Simulation summary

Crystal  Space group  Functional  Result
Ag2CaO4  I4_1/a, tetragonal  r2SCAN meta-GGA  unit cell volume 354.5 Å³; number of atoms in the cell 28
AlRh5  Cmmm, orthorhombic  PET-OMat-S (machine-learned potential)  cell volume (12 atoms) 168.1 Å³
rock-salt LuS  Fm-3m, cubic  PBE+D3(BJ)  unit cell volume (Z = 4) 148.5 Å³
HfNb2Tc  Immm  r2SCAN meta-GGA  conventional cell volume 141.5 Å³; number of formula units Z 2
Al2CuTe4Tl  I-4m2, tetragonal  HSE06+D3  unit cell volume 467.7 Å³; number of atoms in the cell 16; volume per atom 29.23 Å³
H4K2Mg  I4/mmm, tetragonal  r2SCAN meta-GGA  conventional cell volume (14 atoms) 216.7 Å³; volume per atom 15.47 Å³
AlBeOs2  Fm-3m, cubic  r2SCAN meta-GGA  volume of the unit cell 197.0 Å³; number of atoms in the cell 16
AgLi4NBr2  R-3m  r2SCAN meta-GGA  unit cell volume (hexagonal axes, Z = 3) 390.9 Å³